DFT results

We ran DFT-r2SCAN on LaYB12 (P4/mmm, tetragonal) and found that its cell volume is 140.0 Å³ and its number of atoms in the cell is 14.
When PbHCl (P63/mmc, hexagonal) is calculated with PET-MAD-S 1.6 (machine-learned potential), the unit cell volume (Z = 2) is 119.2 Å³ and the volume per atom is 19.86 Å³.
We ran DFT-r2SCAN on ZrSiP2N6 (C2/c, monoclinic) and found that its unit-cell volume (40 atoms) is 378.4 Å³.
We ran DFT-HSE06 on ThCr2Si2-type BaRh2As2 (I4/mmm) and found that its volume of the unit cell (10 atoms) is 209.9 Å³.